hcp zinc metal in P6$_{3}$/mmc
functional: r2SCAN
cell volume (2 atoms): 28.19 Å³

orthorhombic lead titanium niobium oxide (Pb$_{2}$TiNbO$_{6}$) in Amm2
functional: PBEsol
cell volume: 254.3 Å³
number of atoms in the cell: 20